{"formula": "2MC-IO₇Sb₅", "xc": "DFT-r2SCAN", "energy of formation [eV/atom]": -1.30}
{"formula": "B₁₂ClCs₃H₁₂", "sg": "R3̄m, rhombohedral", "xc": "DFT-r2SCAN", "energy of formation [eV/atom]": -0.56}
{"formula": "F₆HfLi₂", "sg": "P3̄1m, trigonal", "xc": "DFT-r2SCAN", "energy of formation [eV/atom]": -3.71}
{"formula": "hexagonal Pt₃U", "xc": "DFT-r2SCAN", "energy of formation [eV/atom]": -0.88}